First-principles data

Within DFT-r2SCAN, La3Mg3Ni2 [#12] is found to have a maximum ρλ over the transport axes of 30.5 ×10⁻¹⁶ Ω m².

SrCaCu2Si2 [#164] was studied in DFT-r2SCAN, where its maximum ρλ over the transport axes equals 78.3 ×10⁻¹⁶ Ω m².

Ca2Ag2Ga3 [#12] was studied in DFT-r2SCAN, where its maximum ρλ over the transport axes equals 18.7 ×10⁻¹⁶ Ω m².

Within DFT-r2SCAN, Ca2Rh2Sn3 [#12] is found to have a maximum ρλ over the transport axes of 28.8 ×10⁻¹⁶ Ω m².

Rh5PdPt6 [#71] was studied in DFT-r2SCAN, where its maximum ρλ over the transport axes equals 7.08 ×10⁻¹⁶ Ω m² and its degree of spin polarization of the current equals -2 %.

MgPd14In [#123] was studied in DFT-r2SCAN, where its maximum ρλ over the transport axes equals 11.8 ×10⁻¹⁶ Ω m².

Within DFT-r2SCAN, Y3Pd2Ag [Cmmm] is found to have a maximum ρλ over the transport axes of 11.9 ×10⁻¹⁶ Ω m².

Zr2InAl2 [P4/mbm] was studied in DFT-r2SCAN, where its maximum ρλ over the transport axes equals 29.5 ×10⁻¹⁶ Ω m².

LaMg6In2 [#123] was studied in DFT-r2SCAN, where its maximum ρλ over the transport axes equals 19.4 ×10⁻¹⁶ Ω m².

Within DFT-r2SCAN, CaLa3Mg4 [#47] is found to have a maximum ρλ over the transport axes of 34.4 ×10⁻¹⁶ Ω m².

HfRh6As4 [#187] was studied in DFT-r2SCAN, where its maximum ρλ over the transport axes equals 29.9 ×10⁻¹⁶ Ω m².

Within DFT-r2SCAN, CeIrPtSi2 [P4/nmm] is found to have a maximum ρλ over the transport axes of 55.1 ×10⁻¹⁶ Ω m².

Within DFT-r2SCAN, AgIn3Sn2S8 [R3m] is found to have a maximum ρλ over the transport axes of 860 ×10⁻¹⁶ Ω m².

Within DFT-r2SCAN, Ta6W5Ir [#71] is found to have a maximum ρλ over the transport axes of 12.4 ×10⁻¹⁶ Ω m².